First-principles data

| Compound | Symmetry | Method | Result |
|---|---|---|---|
| Ta2Se8I | I422, no. 97 | r2SCAN+rVV10 | Ta 5d electron count per atom (filled states) 3.9; Se 4p electron count per atom (filled states) 4.1; normalized first moment of the occupied Se 4p projected density of states about E_F -3.72 eV; I 5p electron count per atom (filled states) 5.3; normalized first moment of the occupied I 5p projected density of states about E_F -1.81 eV |
| BaCuCm2O5 | P4/mbm, no. 127 | r2SCAN+U | Ba 5p electron count per atom (filled states) 5.9; occupied Ba 5p band center relative to the valence band maximum -11.80 eV; Cu 3d electron count per atom (filled states) 9.2; occupied Cu 3d band center relative to the valence band maximum -4.26 eV; Cm 6d electron count per atom (filled states) 1.3; ε_6d − E_VBM (Cm, occupied states) -3.23 eV |
| Cs2PdClF3 | Amm2, no. 38 | DFT-r2SCAN | Cs 5p electron count per atom (filled states) 6.0; occupied Cs 5p band center relative to the valence band maximum -6.76 eV; Pd 4d electron count per atom (filled states) 8.5; occupied Pd 4d band center relative to the valence band maximum -1.32 eV; Cl 3p electron count per atom (filled states) 5.5; occupied Cl 3p band center relative to the valence band maximum -2.08 eV |
| Li4SrIn8 | I4/mmm, no. 139 | DFT-r2SCAN | In 5s electron count per atom (filled states) 1.2; normalized first moment of the occupied In 5s projected density of states about E_F -5.31 eV; In 5p electron count per atom (filled states) 2.2; normalized first moment of the occupied In 5p projected density of states about E_F -2.79 eV |